Simulation summary

## MgAl$_2$Se$_4$ (magnesium aluminum selenide) (I$\bar{4}$2m)
PET-OMat-S (machine-learned potential) results
remark: without LO-TO splitting
highest phonon wavenumber at q = 0 (without LO–TO splitting): 404 1/cm

## Li2Ta3Nb3O16 (C2)
mTASK results
average electron effective mass: 1.65 m0

## CaPrCo4P4 (P4/mmm), (103) surface
r²SCAN results
surface energy γ: 1.14 J m-2

## Mg$_2$ZnO$_3$ (magnesium zinc oxide) (Cmc2$_1$), Va$_\text{Zn}$, under the most favorable growth conditions for the defect
r2SCAN with HSE06 band edges results
midgap formation energy: 3.68 eV

## intermetallic ZrPdGa$_2$ (Cmcm)
r²SCAN results
R(450 nm): 51 %
R(550 nm): 51 %
R(633 nm): 52 %
R(650 nm): 53 %

## Cs$_3$La$_2$BiSe$_6$ (cesium lanthanum bismuth selenide) (C2/m)
r2SCAN+rVV10 results
conduction-band effective mass at 2° from the normal to the (001) plane: 0.59 m0
conduction-band effective mass along b: 0.73 m0
m$_e$* at 2° from a: 0.74 m0

## intermetallic GdZnGa$_3$ (Pm$\bar{3}$m)
r2SCAN+rVV10 results
theoretical density: 7.75 g/cm^3
formation energy ΔE$_{cp}$ relative to the most competing phases: 127 meV per atom
cohesive energy of the solid: 3.39 eV atom⁻¹
electronic DOS g(E$_F$): 0.35 per eV per atom

## CsGaO$_2$ (cesium gallium oxide) (Cmce)
r²SCAN results
average electron effective mass: 0.38 m0

## fcc gold(100)/P-AuBr(001) junction
r2SCAN+rVV10 results
d$_{min}$ (film–substrate): 3.12 Å
potential step due to the interface dipole: 0.598 eV

## intermetallic BaPt$_2$Au$_4$ (I4/mmm)
r²SCAN results
perceptual lightness L*: 76
a* value: 3
b* coordinate in CIELAB colour space: 1
chroma C*: 3

## Ba3NiZn2 (Pnma)
r²SCAN results
average Bader charge of Ba: 0.96 e
average Bader charge of Ni: -0.93 e
average Bader charge of Zn: -0.98 e

## Cd2Sn3O8 (P4332)
r²SCAN results
K$_0$: 116 GPa

## Cs$_2$SiClBr$_5$ (I4mm)
HSE results
V/N: 35.6 A^3/atom

## Ca$_8$Pt$_2$Sb (calcium platinum antimonide) (C2/m)
r²SCAN results
K$_0$: 34 GPa

## Y$_4$O$_4$Se$_3$ (Amm2)
r2SCAN shifted to the HSE06 gap results
a-axis refractive index at 589 nm: 4.92
refractive index at 589 nm for light polarized along b: 2.39
n (E ∥ c, λ = 589 nm): 2.27

## ordered AlP$_{0.6}$As$_{0.4}$ (R3m)
GGA-PBEsol results
hole effective mass m$_h$* harmonically averaged over directions: 0.304 m0
Voigt–Reuss–Hill shear modulus: 43.15 GPa
Hill-averaged Young's modulus: 109.9 GPa
C$_{11}$: 147.0 GPa
C$_{12}$: 52.29 GPa

## YCu$_3$S$_3$ (yttrium copper sulfide) (P$\bar{3}$1m)
r2SCAN + SOC results
ratio of a-axis electrical conductivity to relaxation time at 900 K without doping: 0.0012 ×10¹⁸ per Ω m s
intrinsic σ/τ along c at 900 K: 0.00066 ×10¹⁸ per Ω m s

## intermetallic SrMgPt$_2$Zn$_2$ (P$\bar{3}$m1)
r²SCAN results
DOS at E$_F$ with SOC: 0.36 per eV per atom

## ordered Rb$_2$NaP$_{0.5}$As$_{0.5}$ (P$\bar{6}$m2)
HSE results
computed minimum vertical band gap: 0.708 eV

## SrAg2Ga2 (I4/mmm)
r²SCAN results
width of the hyperbolic region: 0.00 eV
mean interband ε″ (800–2500 nm): 33

## Cr$_2$PdC (chromium palladium carbide) (R3m)
r²SCAN results
Cr-3d N(E$_F$) per eV per Cr atom: 0.76
Pd-4d N(E$_F$) per eV per Pd atom: 0.25
C-2p N(E$_F$) per eV per C atom: 0.16

## CeLaGeCl$_2$ (P3m1)
r2SCAN+rVV10 results
energy above the convex hull: 0.0 meV per atom
cohesive energy of the solid: 5.01 eV atom⁻¹
theoretical density: 4.88 g/cm^3

## Ba3(PO4)2 (R-3m), K on Ba's site, site 6c at 0 0 0.21
DD-RSH-CAM results
remark: further charges may be stable
(0/-) charge transition level above the VBM: 2.08 eV
(0/-) charge transition level below the CBM: 6.98 eV

## CsPbPS4 (Pnma)
r2SCAN+rVV10 results
NN P–S separation: 2.03 Å
NN Pb–S separation: 2.90 Å
NN Cs–S separation: 3.45 Å